Calculated properties

## orthorhombic Ba2Au3Ga5 [Ibam]
r2SCAN meta-GGA results
density of states at the Fermi level with spin-orbit coupling: 0.45 per eV per atom

## YAl2Sn2 [Cmcm]
r2SCAN meta-GGA results
density of states at the Fermi level with spin-orbit coupling: 0.42 per eV per atom

## rhombohedral SrCaIrSi [R3m]
r2SCAN+rVV10 results
density of states at the Fermi level with spin-orbit coupling: 0.84 per eV per atom

## monoclinic ScMg2Au8 [C2/m]
r2SCAN meta-GGA results
density of states at the Fermi level with spin-orbit coupling: 0.29 per eV per atom

## Hf3Ru2Ir [P4/mmm]
r2SCAN meta-GGA results
density of states at the Fermi level with spin-orbit coupling: 0.42 per eV per atom
cohesive energy including spin-orbit coupling: 7.01 eV atom⁻¹

## hexagonal La3Mg3AuTl2 [P-62m]
r2SCAN meta-GGA results
density of states at the Fermi level with spin-orbit coupling: 0.92 per eV per atom

## Li2PtBr5 [Cmcm]
r2SCAN+rVV10 results
density of states at the Fermi level with spin-orbit coupling: 0.06 per eV per atom

## monoclinic Pd8AuTe2 [C2/m]
r2SCAN meta-GGA results
density of states at the Fermi level with spin-orbit coupling: 0.48 per eV per atom

## orthorhombic TiAgAu4 [Pmmm]
r2SCAN meta-GGA results
density of states at the Fermi level with spin-orbit coupling: 0.50 per eV per atom

## rhombohedral Ta2PtAl3 [R-3m]
r2SCAN meta-GGA results
density of states at the Fermi level with spin-orbit coupling: 0.42 per eV per atom
cohesive energy including spin-orbit coupling: 5.83 eV atom⁻¹

## monoclinic Ca3UZr2N6 [C2/m]
r2SCAN meta-GGA results
density of states at the Fermi level with spin-orbit coupling: 0.27 per eV per atom

## orthorhombic YSc4Hf [Amm2]
r2SCAN meta-GGA results
density of states at the Fermi level with spin-orbit coupling: 1.19 per eV per atom
cohesive energy including spin-orbit coupling: 4.30 eV atom⁻¹

## tetragonal Mg2Ir5InB2 [P4/mbm]
r2SCAN meta-GGA results
density of states at the Fermi level with spin-orbit coupling: 0.26 per eV per atom

## tetragonal HfSnSb [P4/nmm]
r2SCAN meta-GGA results
density of states at the Fermi level with spin-orbit coupling: 0.38 per eV per atom

## tetragonal Mg2FeIr5Si2 [P4/mbm]
r2SCAN meta-GGA results
density of states at the Fermi level with spin-orbit coupling: 0.26 per eV per atom
cohesive energy including spin-orbit coupling: 5.41 eV atom⁻¹

## tetragonal Sc2Mg2Ir4B [I4/mmm]
r2SCAN meta-GGA results
density of states at the Fermi level with spin-orbit coupling: 0.24 per eV per atom
cohesive energy including spin-orbit coupling: 5.52 eV atom⁻¹

## tetragonal PuSn2Sb [P4/mmm]
r2SCAN+rVV10 results
density of states at the Fermi level with spin-orbit coupling: 0.88 per eV per atom

## orthorhombic indium bismuthide [Immm]
r2SCAN+rVV10 results
density of states at the Fermi level with spin-orbit coupling: 0.44 per eV per atom

## orthorhombic La2Zn5Pb [Cmcm]
r2SCAN meta-GGA results
density of states at the Fermi level with spin-orbit coupling: 0.47 per eV per atom

## orthorhombic Sc4Sb3P [Cmmm]
r2SCAN meta-GGA results
density of states at the Fermi level with spin-orbit coupling: 0.15 per eV per atom

## tetragonal Sr2Pd4Sb3P [P-4m2]
r2SCAN meta-GGA results
density of states at the Fermi level with spin-orbit coupling: 0.45 per eV per atom

## monoclinic CuAgAu3 [C2/m]
r2SCAN meta-GGA results
density of states at the Fermi level with spin-orbit coupling: 0.29 per eV per atom

## Ti6VSb2 [P-62m]
r2SCAN meta-GGA results
density of states at the Fermi level with spin-orbit coupling: 0.79 per eV per atom

## Ca5Pt4Ag [P4/mmm]
r2SCAN meta-GGA results
density of states at the Fermi level with spin-orbit coupling: 0.19 per eV per atom